Computed values

PdAuF6 in P21/c / r2SCAN / bulk over shear modulus: 2.76 / longitudinal sound speed: 2.73 km/s / transverse sound speed: 1.35 km/s / mean sound speed: 1.51 km/s / Debye temperature: 187 K / minimum lattice thermal conductivity: 0.52 W/(m K)